DFT results

When TlI (F-43m, No. 216) is calculated with DFT (PBE), the mass per unit volume is 4.38 g/cm3, the formation energy with respect to competing phases is 81 meV/atom and the atomization energy per atom is 2.26 eV atom⁻¹. Experiment gives TlI (Cmcm) a density of 7098 kg/m³, or 7.098 g/cm³ (288 K) and a cohesive energy of 2.1 eV per atom.

We ran VASP (PBEsol with hybrid band edges) on CdTe with 35% CdSe, doped with 10^18.8 cm⁻³ P, grown at 1000 °C with anion share 0.5 and found that its log₁₀ of the free-hole density nh in cm⁻³ is 16.34, its decimal logarithm of the compensation charge density in cm⁻³ is 18.68, its log10 dopant solubility [cm^-3] is 18.16 and its supersaturation of the dopant is 0.258 eV.

When Hf4B2Te3 (R3m, No. 160) is calculated with r2SCAN+rVV10, the mass per unit volume is 9.96 g/cm3, the atomization energy per atom is 6.02 eV atom⁻¹ and the total DOS at the Fermi energy is 0.54 per eV per atom.

We ran HSEsol on In2Cu2BaSe5 (P2221, No. 17) and found that its theoretical direct band gap is 1.25 eV, its mass per unit volume is 5.88 g/cm3 and its formation energy with respect to competing phases is 43 meV/atom.

We ran r2SCAN meta-GGA on AuCuF5 (P-1, No. 2) and found that its maximum local moment m_max is 0.75 μB, its magnetic polarization J is 0.00 T and its ferromagnetic stabilization energy relative to the lowest competing magnetic order is -88 meV per magnetic atom.

We ran r2SCAN meta-GGA on PbIn4Ba6 (P4/mmm, No. 123) and found that its theoretical Eg is 0.0 eV.

When SnPdAuIn (P3m1, No. 156) is calculated with SevenNet-0 (machine-learned potential), the E_f is -0.4 eV atom⁻¹.

We ran a calculation of masses (PBEsol's bands fitted to HSE06's, with spin-orbit coupling) on ZrSeS2 (Pm, No. 6) (carriers: electrons) and found that its smallest principal electron effective mass (HSE06) is 0.10 m_0, its HSE06 electron effective mass along the heaviest direction is 22.83 m_0, its electron density-of-states effective mass (HSE06) is 1.41 m_0, its assured electron DOS mass mde calculated with the HSE06 hybrid functional is 0.98 m_0, its HSE06 Fermi surface complexity factor for electrons is 11.0 and its assured Fermi surface complexity factor for electrons from HSE06 is 6.4.